Simulation summary

[a learned potential, harmonic, at constant volume, on a structure that the potential relaxed and DFT didn't] SrBe3O4 (P-62c): harmonic phonon heat capacity at 298 K calculated with a machine-learned potential = 119.2 J/(mol K)
[a learned potential, harmonic, at constant volume, on a structure that the potential relaxed and DFT didn't] RbAgSe (P63/mmc), element: Rb: harmonic phonon heat capacity at 298 K calculated with a machine-learned potential = 73.2 J/(mol K)
[a learned potential, harmonic, at constant volume, on a structure that the potential relaxed and DFT didn't] GdTa3H8 (Pm-3m), element: H: harmonic phonon heat capacity at 298 K calculated with a machine-learned potential = 116 J/(mol K)
[a learned potential, harmonic, at constant volume, on a structure that the potential relaxed and DFT didn't] sodium tetrafluoroborate (NaBF4) (I41/a): harmonic phonon heat capacity at 298 K calculated with a machine-learned potential = 106.2 J/(mol K); vs observed: NaBF4 (Cmcm): heat capacity = 120.3 J/(mol K) (298 K)
[PET-MAD, harmonic, at constant volume, on a structure that the potential relaxed and DFT didn't] K2Cu2ThS4 (C2/m), element: K: harmonic phonon heat capacity at 298 K calculated with a machine-learned potential = 212.4 J/(mol K)
[a learned potential, harmonic, at constant volume, on a structure that the potential relaxed and DFT didn't] LaSeBrO4 (C2/m): harmonic phonon heat capacity at 298 K calculated with a machine-learned potential = 135.1 J/(mol K)
[PET-MAD, harmonic, at constant volume, on a structure that the potential relaxed and DFT didn't] Nb4BAs3 (R3m): harmonic phonon heat capacity at 298 K calculated with a machine-learned potential = 175.2 J/(mol K)
[a learned potential, harmonic, at constant volume, on a structure that the potential relaxed and DFT didn't] RbBiO3 (Pm-3m): harmonic phonon heat capacity at 298 K calculated with a machine-learned potential = 109.0 J/(mol K)
[a learned potential, harmonic, at constant volume, on a structure that the potential relaxed and DFT didn't] RbNaCdTe2 (I-4m2), element: Rb: harmonic phonon heat capacity at 298 K calculated with a machine-learned potential = 121.5 J/(mol K)
[a learned potential, harmonic, at constant volume, on a structure that the potential relaxed and DFT didn't] Mn2BeB2 (P4/mbm): harmonic phonon heat capacity at 298 K calculated with a machine-learned potential = 81.5 J/(mol K)
[a learned potential, harmonic, at constant volume, on a structure that the potential relaxed and DFT didn't] RbK2LiS2O8 (P-3m1), element: Li: harmonic phonon heat capacity at 298 K calculated with a machine-learned potential = 248 J/(mol K)
[a learned potential, harmonic, at constant volume, on a structure that the potential relaxed and DFT didn't] RbLa2CuTeSe3 (Cmcm), element: Cu: harmonic phonon heat capacity at 298 K calculated with a machine-learned potential = 194.4 J/(mol K)
[a learned potential, harmonic, at constant volume, on a structure that the potential relaxed and DFT didn't] hexagonal gadolinium oxide (Gd2O3) (P-3m1): harmonic phonon heat capacity at 298 K calculated with a machine-learned potential = 103.5 J/(mol K); vs observed: Gd2O3 (Ia-3): heat capacity = 106.7 J/(mol K) (298.15 K)
[a learned potential, harmonic, at constant volume, on a structure that the potential relaxed and DFT didn't] BaTlPbH (P3m1), element: Ba: harmonic phonon heat capacity at 298 K calculated with a machine-learned potential = 84.4 J/(mol K)
[a learned potential, harmonic, at constant volume, on a structure that the potential relaxed and DFT didn't] Bi4Re2O13 (P21): harmonic phonon heat capacity at 298 K calculated with a machine-learned potential = 369 J/(mol K)
[a learned potential, harmonic, at constant volume, on a structure that the potential relaxed and DFT didn't] Ca4Ga3Al3O12Te (P-43n): harmonic phonon heat capacity at 298 K calculated with a machine-learned potential = 421 J/(mol K)